Computed values

r2SCAN+rVV10 run on BiReO5 (P-1) finished: total spin moment = 0.00 μB per formula unit
r2SCAN+U run on NpMnRbBr₆ (No. 163) finished: total spin moment = 0.00 μB per formula unit
r²SCAN run on V10Si6N (P-31m) finished: total spin moment = 1.63 μB per formula unit
r²SCAN run on RbYO2 (R-3m) finished: total spin moment = 0.00 μB per formula unit
r²SCAN run on Rh₂Co₃Fe₃ (No. 123) finished: total spin moment = 17.00 μB per formula unit
GGA-PBEsol run on La2Mn2O5 (Pbam) (remark: another spin order may be lower) finished: total spin moment = 7.17 μB per formula unit
r2SCAN+rVV10 run on SnI4 (P-43m) finished: total spin moment = 0.00 μB per formula unit
r²SCAN run on TiZr₂Lu₅N₈ (No. 12) finished: total spin moment = 0.00 μB per formula unit
HSE06+D3 run on CdTe (No. 205) finished: total spin moment = 0.00 μB per formula unit
BEEF-vdW run on Sn₃AgCo₃ (No. 8) (remark: another spin order may be lower) finished: total spin moment = 1.93 μB per formula unit
r²SCAN run on BaGeTeO₆ (No. 188) finished: total spin moment = 0.00 μB per formula unit
HSE run on CaZn4Se5 (P3m1) finished: total spin moment = 0.00 μB per formula unit